Calculated properties

Task: estimate the DFT-LDA result for InAlO3 (space group Cm).
Answer: cell volume V (20 atoms) 222.5 Å³

Task: estimate the DFT (PBEsol) result for LaScNb₂Si₂ (space group Ima2, no. 46) (remark: doubtful: it relaxed to a cell whose proportions differ from the given one's by over 8%).
Answer: unit-cell volume (48 atoms) 971.5 Å³ and volume per atom 20.24 Å³

Task: estimate the r2SCAN meta-GGA result for K2SbB3O8 (space group P21/c).
Answer: cell volume V (Z = 4) 700.0 Å³ and volume per atom 12.50 Å³

Task: estimate the r²SCAN+U result for Li₆CoOF₆ (space group I4/mmm, no. 139).
Answer: unit cell volume 235.2 Å³ and number of formula units Z 2

Task: estimate the SevenNet-0 (machine-learned potential) result for K2UF6 (space group P-62m).
Answer: volume of the conventional unit cell (9 atoms) 144.6 Å³

Q: What does DFT (PBE) give for La₂Ni₂SbP (space group Pmmn, no. 59)?
A: The cell volume is 259.7 Å³ and the number of formula units Z is 2.

Q: What does r2SCAN meta-GGA give for FrRhF4 (space group C2/c)?
A: The cell volume V is 408.2 Å³ and the number of atoms in the cell is 24.

Q: What does DFT-LDA give for KTiSn₂O₆ (space group Amm2, no. 38)?
A: The cell volume V (Z = 2) is 374.6 Å³.

Task: estimate the DFT (PBEsol) result for tetragonal KN3 (space group I4/mcm).
Answer: volume of the conventional unit cell 259.0 Å³ and number of formula units Z 4

Task: estimate the r²SCAN0 result for RbLuYSbO₆ (space group C2, no. 5).
Answer: conventional cell volume 1940 Å³, number of formula units Z 12 and volume per atom 16.17 Å³

Task: estimate the r2SCAN meta-GGA result for SrCaAg4Ge2S8 (space group P222).
Answer: unit cell volume (16 atoms) 354.8 Å³ and volume per atom 22.18 Å³

Q: What does r2SCAN meta-GGA give for CaMg₃La₂ (space group P4/mmm, no. 123)?
A: The cell volume V (Z = 1) is 189.4 Å³.

Task: estimate the r2SCAN meta-GGA result for Ni₄Co₂AuIn₃ (space group Pm, no. 6).
Answer: unit cell volume 155.7 Å³, number of formula units Z 1 and volume per atom 15.57 Å³

Q: What does vdW-DF2 give for Cu2Sb (space group P4/nmm)?
A: The conventional cell volume is 112.9 Å³ and the number of formula units Z is 2.

Task: estimate the r²SCAN+SOC result for TiAuZn₄ (space group P6/mmm, no. 191).
Answer: unit cell volume 89.39 Å³ and number of atoms in the cell 6

Q: What does DFT (PBEsol) give for hafnium(II) oxide (space group P6̄2m, no. 189)?
A: The unit cell volume (6 atoms) is 73.50 Å³ and the volume per atom is 12.25 Å³.

Q: What does r2SCAN meta-GGA give for ThNbB₄ (space group Cmmm, no. 65)?
A: The unit cell volume (24 atoms) is 283.4 Å³.

Task: estimate the PET-OMat-S (machine-learned potential) result for Hf₃Zr₃CoIn₂ (space group P6̄2m, no. 189).
Answer: unit cell volume 190.9 Å³ and number of formula units Z 1

Task: estimate the PBE0 result for strontium lithium aluminum nitride (space group P1̄, no. 2).
Answer: unit-cell volume (Z = 4) 411.1 Å³ and volume per atom 11.42 Å³

Task: estimate the r2SCAN meta-GGA result for Mg₄CuZn₄AlSi₁₀P₂₀ (space group I4̄, no. 82).
Answer: unit cell volume (Z = 2) 1569 Å³ and volume per atom 19.61 Å³

Q: What does DFT (PBEsol) give for Ti₄CuAgAl₆ (space group C2/m, no. 12)?
A: The volume of the unit cell is 367.9 Å³, the number of formula units Z is 2 and the volume per atom is 15.33 Å³.

Task: estimate the r²SCAN+D3(BJ) result for Bi₂SSe₂ (space group R3̄m, no. 166).
Answer: unit cell volume (hexagonal axes, 15 atoms) 419.5 Å³

Task: estimate the r2SCAN meta-GGA result for Ag2TiF6 (space group P42/mnm).
Answer: volume of the unit cell 277.7 Å³ and number of formula units Z 2

Task: estimate the r²SCAN+U result for AgFeV₂O₇ (space group P1̄, no. 2).
Answer: conventional cell volume 283.6 Å³ and number of formula units Z 2

Q: What does DFT (PBEsol) give for Sr₄BiSb (space group I4mm, no. 107)?
A: The unit cell volume (12 atoms) is 445.3 Å³ and the volume per atom is 37.11 Å³.

Q: What does PET-OMat-S (machine-learned potential) give for MgScPdNi (space group F-43m)?
A: The cell volume is 258.3 Å³, the number of formula units Z is 4 and the volume per atom is 16.14 Å³.

Q: What does HSE06 hybrid DFT give for Ag₂CdVTe₄ (space group I4̄2m, no. 121)?
A: The cell volume is 517.4 Å³ and the number of formula units Z is 2.

Task: estimate the r2SCAN meta-GGA result for CePdIn₂ (space group Cmcm, no. 63).
Answer: unit cell volume (16 atoms) 373.0 Å³

Task: estimate the DFT (PBE) result for SrCaSn2O6 (space group P4/mmm).
Answer: volume of the unit cell 136.7 Å³, number of formula units Z 1 and volume per atom 13.67 Å³

Q: What does PET-OMAD-S (machine-learned potential) give for niobium digermanide (space group Fddd, no. 70)?
A: The unit-cell volume is 381.3 Å³, the number of atoms in the cell is 24 and the volume per atom is 15.89 Å³.

Q: What does r2SCAN meta-GGA give for V₂GaN (space group P6₃/mmc, no. 194)?
A: The volume of the conventional unit cell (8 atoms) is 93.44 Å³.

Task: estimate the DFT-LDA result for Pb2TiNbO6 (space group P4/mmm).
Answer: cell volume (Z = 1) 123.8 Å³